Calculated properties

HSE06 hybrid DFT gives K2GeVF6 (#2) a largest sphere-integrated V moment magnitude of 2.27 μ_B.

r²SCAN+rVV10 predicts that C18H24N2O4Pd (#2) has a C 2p orbital occupancy per atom of 2.8, a VBM-referenced center of mass of the occupied C 2p partial DOS of -5.24 eV, an O 2p orbital occupancy per atom of 4.7 and a VBM-referenced center of mass of the occupied O 2p partial DOS of -3.56 eV.